{"compound": "KBiCdCl6", "space_group": "P-31c", "method": "r²SCAN+rVV10", "valence-band separation E_v1 − E_v2 [eV]": 0.00}
{"compound": "triclinic As4 Nd2 O9", "space_group": "P-1", "method": "DFT-r2SCAN", "valence-band separation E_v1 − E_v2 [eV]": 0.09}
{"compound": "monoclinic Ba1 P2", "space_group": "C2/m", "method": "r²SCAN+rVV10", "valence-band separation E_v1 − E_v2 [eV]": 0.48}
{"compound": "tetragonal Ag2 Ba1 Se2", "space_group": "I41/amd", "method": "r²SCAN+rVV10", "valence-band separation E_v1 − E_v2 [eV]": 0.00}
{"compound": "monoclinic Cd1 Cl5 Ga1", "space_group": "C2/c", "method": "r²SCAN+rVV10", "valence-band separation E_v1 − E_v2 [eV]": 0.00}
{"compound": "trigonal Ge2 O8 Rb3 Ta1", "space_group": "P-3m1", "method": "DFT-r2SCAN", "valence-band separation E_v1 − E_v2 [eV]": 0.09}
{"compound": "InTiNbO6", "space_group": "P-31c", "method": "DFT-r2SCAN", "valence-band separation E_v1 − E_v2 [eV]": 0.00}
{"compound": "trigonal Br1 F2 N3 Sr6", "space_group": "P-3m1", "method": "DFT-r2SCAN", "valence-band separation E_v1 − E_v2 [eV]": 0.00}
{"compound": "cubic Ca6 O8 Pt1", "space_group": "Fm-3m", "method": "DFT-r2SCAN", "valence-band separation E_v1 − E_v2 [eV]": 0.00}
{"compound": "cubic Ba1 Ge1 Si1", "space_group": "P213", "method": "DFT-r2SCAN", "valence-band separation E_v1 − E_v2 [eV]": 0.43}
{"compound": "tetragonal Li2 Na1 O4 Ta1", "space_group": "I-42m", "method": "DFT-r2SCAN", "valence-band separation E_v1 − E_v2 [eV]": 0.03}
{"compound": "Cs2AgScBr6", "space_group": "Fm-3m", "method": "r²SCAN+rVV10", "valence-band separation E_v1 − E_v2 [eV]": 0.00}
{"compound": "monoclinic Ag2 Rb2 S2 Se2 Zr1", "space_group": "C2", "method": "r²SCAN+rVV10", "valence-band separation E_v1 − E_v2 [eV]": 0.14}
{"compound": "monoclinic Er2Mo3O10(SeO3)2·H2O", "space_group": "P21/m", "method": "DFT-r2SCAN", "valence-band separation E_v1 − E_v2 [eV]": 0.16}
{"compound": "perovskite KMgF3", "space_group": "Pm-3m", "method": "DFT-r2SCAN", "valence-band separation E_v1 − E_v2 [eV]": 0.00}
{"compound": "trigonal H6 Ir1 Li1 Na2", "space_group": "P-3m1", "method": "DFT-r2SCAN", "valence-band separation E_v1 − E_v2 [eV]": 0.00}
{"compound": "Fr2KAt3", "space_group": "P-3m1", "method": "r²SCAN+rVV10", "valence-band separation E_v1 − E_v2 [eV]": 0.00}
{"compound": "rhombohedral Br8 Cd1 Cs3 Na3", "space_group": "R-3m", "method": "r²SCAN+rVV10", "valence-band separation E_v1 − E_v2 [eV]": 0.00}
{"compound": "rhombohedral As1 La1 O3", "space_group": "R3m", "method": "DFT-r2SCAN", "valence-band separation E_v1 − E_v2 [eV]": 0.19}
{"compound": "orthorhombic Cs2 P2 Se6", "space_group": "Immm", "method": "r²SCAN+rVV10", "valence-band separation E_v1 − E_v2 [eV]": 0.09}
{"compound": "tetragonal Ag1 In2 Na1 S4", "space_group": "I-4", "method": "r²SCAN+rVV10", "valence-band separation E_v1 − E_v2 [eV]": 0.18}
{"compound": "orthorhombic C2H6KN4O4P", "space_group": "Fdd2", "method": "r²SCAN+rVV10", "valence-band separation E_v1 − E_v2 [eV]": 0.00}
{"compound": "triclinic C22H16N2", "space_group": "P-1", "method": "r²SCAN+rVV10", "valence-band separation E_v1 − E_v2 [eV]": 0.28}
{"compound": "monoclinic O12 Si5 Tl4", "space_group": "C2/c", "method": "DFT-r2SCAN", "valence-band separation E_v1 − E_v2 [eV]": 0.06}